Gd2S3-type yttria, interstitial lithium atom / HSE06 / E(1+/0) - E_VBM 4.26 eV / E_CBM - E(1+/0) 0.02 eV
Ag8SeF6 (R-3) / HSE06 / theoretical direct band gap 1.03 eV / theoretical SOC-corrected band gap 0.83 eV / theoretical SOC-corrected minimum direct gap 1.01 eV
AgTcH2F8 (P-1) / r2SCAN+rVV10 / NV (300 K) 1.7e+20 cm^-3 / separation of the two highest valence bands in the VBM spin channel 0.25 eV / magnitude of the VBM offset between spin channels 0.26 eV
ReOs (P-6m2) / r2SCAN / enthalpy of formation -0.09 eV/atom
Cs2LiLaAt6 (Fm-3m) / r2SCAN+rVV10 / Cs 5p orbital occupancy per atom 6.0 / barycentre of the filled part of the Cs 5p band referenced to the valence band edge Ev -8.01 eV / La 5d orbital occupancy per atom 1.8 / barycentre of the filled part of the La 5d band referenced to the valence band edge Ev -2.11 eV / La 4f orbital occupancy per atom 0.2 / barycentre of the filled part of the La 4f band referenced to the valence band edge Ev -0.75 eV
CaYIn2Te4 (P2/m) / r2SCAN+rVV10 / interband part of Im ε(ω) at a photon energy of 0.5 eV 5.9 / interband part of Im ε(ω) at a photon energy of 0.75 eV 3.8 / interband part of Im ε(ω) at a photon energy of 1 eV 1.8 / interband part of Im ε(ω) at a photon energy of 1.25 eV 2.7 / interband part of Im ε(ω) at a photon energy of 1.5 eV 6.4 / interband part of Im ε(ω) at a photon energy of 2 eV 5.4
Cs3B6H12S4Br (P63mc) / r2SCAN (remark: signs depend on the cell's orientation) / e15 component of the piezoelectric stress tensor -0.04 C m⁻² / e31 component of the piezoelectric stress tensor -0.03 C m⁻² / e33 component of the piezoelectric stress tensor 0.15 C m⁻²
CoNiPt2 (P4/mmm) / r2SCAN / bulk elastic modulus 228 GPa